At the DFT (r2SCAN) level, Bi1 O12 Pu3 Rb4 [I4/mmm] shows an in-plane (ab) electron effective mass of 0.84 mₑ and an electron m* (∥ c) of 1.8 mₑ.

At the DFT (r2SCAN) level, Ga1 Li2 Na1 Sb2 [Pmc21] shows an electron mass parallel to the a-axis of 0.31 mₑ, an electron m* (∥ b) of 0.35 mₑ and an electron m* (∥ c) of 2.3 mₑ.

At the DFT (r2SCAN) level, ZnScInS3 [Cmcm] shows an electron mass parallel to the a-axis of 0.56 mₑ, an electron m* (∥ b) of 1.5 mₑ and an electron m* (∥ c) of 3.4 mₑ.

At the r2SCAN+rVV10 level, Ba2 C1 Cl2 N2 [C2/m] shows an electron m* (∥ b) of 0.61 mₑ, an electron effective mass m_e* at 4° to [101] of 0.66 mₑ and an electron effective mass m_e* at 20° to [10−1] of 0.82 mₑ.

According to DFT (r2SCAN), Ca1 O1 Se1 Zn1 [Pnma] has an electron m* (∥ b) of 0.23 mₑ, an electron m* (∥ c) of 0.26 mₑ and an electron mass parallel to the a-axis of 0.31 mₑ.

According to DFT (r2SCAN), Ca2 Ga1 Ir1 O6 [C2/m] has a m_e* (13° from a*) of 3.2 mₑ, an electron effective mass in a direction tilted 13 degrees from the c axis of 4.6 mₑ and an electron m* (∥ b) of 5.0 mₑ.

According to DFT (r2SCAN), K2LiBS3 [C2] has an effective electron mass at 12° to the a direction of 1.9 mₑ, an electron m* (∥ b) of 3.6 mₑ and an electron effective mass at 12° from c* of 7.6 mₑ.

According to r2SCAN+U, O13 P3 V3 [P21/m] has an electron m* (∥ b) of 4.1 mₑ.

At the r2SCAN+U level, F6 Rb1 Sr1 Ti1 [Imma] shows an electron mass parallel to the a-axis of 4.1 mₑ.

According to r2SCAN+rVV10, C14H12BrNO [P-1] has an effective electron mass at 2° to the a direction of 2.1 mₑ, an electron effective mass m_e* at 3° to [01−1] of 6.7 mₑ and a conduction-band effective mass 22° off the ac-plane normal of 47 mₑ.

At the r2SCAN+rVV10 level, Cl5 Na1 [Cm] shows an effective electron mass m*_e (∥ [101]) of 0.36 mₑ, an electron m* (∥ b) of 2.3 mₑ and an effective electron mass m*_e (∥ [10−1]) of 32 mₑ.

At the DFT (r2SCAN) level, RbMgPO4 [Pnma] shows an electron m* (∥ c) of 0.51 mₑ, an electron mass parallel to the a-axis of 0.51 mₑ and an electron m* (∥ b) of 0.52 mₑ.